DFT results

We ran hybrid DFT (HSE06) on O on F's site next to Y on Ca's site in CaF2 (Fm-3m) (remark: the host may rearrange around O_F–Y_Ca(+2); the host may rearrange around O_F(+1)) and found that its complex binding energy (positive = bound) for O(F) (q = +1) + Y(Ca) (q = +1) ⇌ (O(F)-Y(Ca)) (q = +2) is -0.45 eV.
We ran DFT (r2SCAN) on a-Ni₅₄Si₃₄B₁₂ (remark: a learned potential made the glass; not converged) and found that its thermoelectric power at 300 K is -1.4 μV/K.
We ran DFT (r2SCAN) on Y₃Sb₂Se (Immm, orthorhombic) and found that its ΔH_f is -1.64 eV atom⁻¹.
When a cadmium vacancy defect (Vac(Cd)) in BeCdSe₂ (Pna2₁, orthorhombic) is calculated with r2SCAN with HSE06 band edges, the no. of unpaired e⁻ (charge -1) is 1 and the no. of unpaired e⁻ (charge -2) is 0.00.